{"compound": "CoSn2", "space_group": "I4/mcm", "method": "DFT-r2SCAN", "elastic shear modulus [GPa]": 67, "Young's modulus [GPa]": 165}
{"compound": "MnCoGe4", "space_group": "I4/m", "method": "DFT-r2SCAN", "3d-projected local density of states at the Fermi level per eV per manganese atom": 0.28, "3d-projected local density of states at the Fermi level per eV per cobalt atom": 0.33, "4s-projected local density of states at the Fermi level per eV per germanium atom": 0.043, "4p-projected local density of states at the Fermi level per eV per germanium atom": 0.13}
{"compound": "InPS4", "space_group": "#82", "system": "conduction-band electrons", "method": "HSE06+SOC", "Seebeck coefficient at 900 K and a carrier concentration of 1e+18 cm⁻³ [uV/K]": -691, "Seebeck coefficient at 900 K and a carrier concentration of 1e+19 cm⁻³ [uV/K]": -494, "Seebeck coefficient at 900 K and a carrier concentration of 1e+20 cm⁻³ [uV/K]": -306, "Seebeck coefficient at 900 K and a carrier concentration of 1e+21 cm⁻³ [uV/K]": -150}
{"compound": "Re3B (rhenium boride)", "space_group": "#63", "method": "DFT-r2SCAN", "V_zz(B) [×10²¹ V/m²]": -0.45, "B quadrupolar asymmetry parameter η_Q": 0.64, "magnitude of the B quadrupole coupling constant [MHz]": 0.442, "highest nuclear quadrupole resonance frequency of boron [MHz]": 0.236}
{"compound": "C10H13AgO2S2", "space_group": "#2", "method": "r²SCAN+rVV10 shifted to the HSE06 gap", "refractive index n (λ → ∞)": 1.78, "ε_∞": 3.18, "real refractive index (589 nm)": 1.82, "long-wavelength birefringence": 0.247, "birefringence Δn at 589 nm": 0.276, "V-number": 26}
{"compound": "FrBa2Cr2F11 (francium barium chromium fluoride)", "space_group": "#139", "method": "r²SCAN+U", "distance to the convex hull [meV per atom]": 0.0, "crystallographic density D_x [g/cm3]": 4.82, "DFT+SOC formation energy [eV atom⁻¹]": -3.547}
{"compound": "Rb4AuI3 (rubidium gold iodide)", "space_group": "#65", "system": "P = 4 GPa", "method": "DFT-HSE06", "calculated VBM–CBM gap [eV]": 3.99}
{"compound": "Tb(OH)2Cl", "space_group": "#11", "method": "DFT-r2SCAN", "remark": "4f levels left out", "calculated smallest direct gap [eV]": 5.26}
{"compound": "Y2MgPdO6", "space_group": "P21/c", "system": "electrons", "method": "r²SCAN+SOC", "Seebeck coefficient at room temperature and a carrier concentration of 1e+18 cm⁻³ [uV/K]": -705, "Seebeck coefficient at room temperature and a carrier concentration of 1e+19 cm⁻³ [uV/K]": -507, "Seebeck coefficient at room temperature and a carrier concentration of 1e+20 cm⁻³ [uV/K]": -311, "Seebeck coefficient at room temperature and a carrier concentration of 1e+21 cm⁻³ [uV/K]": -131}
{"compound": "Co-Mn compound CoMn", "space_group": "#221", "method": "PBEsol+DMFT", "largest long-lived d-shell local moment in the paramagnetic state [Bohr magnetons]": 3.246, "maximum short-time (τ = 0) d-shell moment [Bohr magnetons]": 3.474}
{"compound": "CsNaTlAs", "space_group": "Imm2", "method": "r²SCAN shifted to the HSE06 gap+SOC", "refractive index n (λ → ∞)": 3.17, "ε_∞": 10.0, "real refractive index (589 nm)": 2.89, "long-wavelength birefringence": 1.179, "birefringence Δn at 589 nm": 1.190, "direct-transition absorption onset at α = 1 × 10⁴ cm⁻¹ [eV]": 0.59}
{"compound": "RhPSe", "space_group": "#198", "method": "DFT-r2SCAN", "remark": "signs depend on the cell's orientation", "nonlinear optical coefficient d14 [pm/V]": -19.7}
{"compound": "Nb-W-Rh compound Nb6WRh", "space_group": "#200", "method": "DFT-r2SCAN", "V_zz(Nb) [×10²¹ V/m²]": 12.3, "Nb quadrupolar asymmetry parameter η_Q": 0.21, "magnitude of the Nb quadrupole coupling constant [MHz]": 95.0, "highest nuclear quadrupole resonance frequency of niobium [MHz]": 15.8, "V_zz(W) [×10²¹ V/m²]": 0.00, "V_zz(Rh) [×10²¹ V/m²]": 0.00}
{"compound": "Hf-Ga-Al compound HfGa2Al", "space_group": "#123", "method": "DFT-r2SCAN", "nearest-neighbour bond length d(Ga–Al) [Å]": 2.86, "nearest-neighbour bond length d(Hf–Ga) [Å]": 2.86}
{"compound": "Ga3AsN2", "space_group": "Cmc21", "method": "DFT-PBEsol", "lowest Γ-point phonon frequency excluding acoustic modes (imaginary reported as negative) [cm-1]": 95.34}
{"compound": "GeSi8C", "space_group": "R3m", "system": "+1.5% biaxial strain in the (10-10) plane", "method": "DFT-HSE06", "E(ε) − E(0) [meV per atom]": 5.690, "average in-plane normal stress (+ tensile, − compressive) [GPa]": 3.303}